First-principles data

## sinhalite (AlBMgO$_{4}$)
r2SCAN+rVV10 results
total magnetization per formula unit: 0.00 Bohr magnetons

## L21 GaMnRu$_{2}$
r2SCAN+rVV10 results
remark: not the ground state
total magnetization per formula unit: 2.19 Bohr magnetons

## H$_{3}$MnNa in No. 221
PW91 results
remark: not the ground state
total magnetization per formula unit: 0.00 Bohr magnetons

## Br$_{2}$H$_{2}$Th in No. 115
optB86b-vdW results
total magnetization per formula unit: 0.00 Bohr magnetons

## O$_{10}$P$_{2}$SrV$_{2}$ in No. 43
r2SCAN+U results
remark: the magnetic order is undecided
total magnetization per formula unit: 2.00 Bohr magnetons

## Ca$_{3}$Ge$_{4}$Ru$_{4}$ in No. 217
r²SCAN results
total magnetization per formula unit: 0.00 Bohr magnetons

## Co$_{2}$Fe$_{3}$Pt in No. 65
LDA results
remark: another spin order may be lower
total magnetization per formula unit: 10.39 Bohr magnetons

## AlCr$_{3}$Pt$_{12}$ in No. 123
HISS results
remark: doubtful: the run may have ended in a false, metastable or unconverged electronic or spin state
total magnetization per formula unit: 6.38 Bohr magnetons

## alpha-zinc metaphosphate
r²SCAN results
total magnetization per formula unit: 0.00 Bohr magnetons

## Al$_{2}$GaMn in No. 136
GGA-PBEsol results
remark: other calculations of this phase find no net moment
total magnetization per formula unit: 0.99 Bohr magnetons

## nickel chloride in No. 102
GGA-PBE results
total magnetization per formula unit: 0.00 Bohr magnetons

## AsCuSiTi in No. 129
optB86b-vdW results
total magnetization per formula unit: 0.00 Bohr magnetons

## YMn2Co2 in I4/mmm
GGA-PBE results
total magnetization per formula unit: 0.00 Bohr magnetons

## Ag$_{6}$F$_{12}$Tl in No. 148
r²SCAN results
total magnetization per formula unit: 3.00 Bohr magnetons

## IrPd$_{2}$SbTe$_{2}$ in No. 62
GGA-PBEsol results
total magnetization per formula unit: 0.00 Bohr magnetons

## rock salt lanthanum bismuthide
r²SCAN results
total magnetization per formula unit: 0.00 Bohr magnetons

## CFe$_{6}$Ge$_{2}$ in No. 189
PBEsol+SOC results
remark: another spin order may be lower
total magnetization per formula unit: 11.72 Bohr magnetons

## BeF$_{3}$H in No. 19
GGA-PBE results
total magnetization per formula unit: 0.00 Bohr magnetons

## wurtzite mercury sulfide
r²SCAN results
total magnetization per formula unit: 0.00 Bohr magnetons

## Li2NiO3 in C2/m
r²SCAN results
total magnetization per formula unit: 0.00 Bohr magnetons

## molybdenum trifluoride in No. 167
r²SCAN results
total magnetization per formula unit: 0.00 Bohr magnetons

## Fe$_{5}$MnPt$_{4}$ in No. 83
r²SCAN results
remark: another spin order may be lower
total magnetization per formula unit: 21.09 Bohr magnetons

## Tl2Cu2SnTe4 in Fmm2
r2SCAN+rVV10 results
total magnetization per formula unit: 0.00 Bohr magnetons

## Heusler Ag$_{2}$InTm
GGA-PBEsol results
remark: other calculations of this phase find no net moment
total magnetization per formula unit: 1.40 Bohr magnetons